r²SCAN predicts that Ti3Ta2C4 [C2/m] has a unit cell volume of 209.5 Å³ and a number of formula units Z of 2.

r²SCANh gives BIT (Bi4Ti3O12) [I-43d] a unit cell volume of 1253 Å³ and a number of atoms in the cell of 76.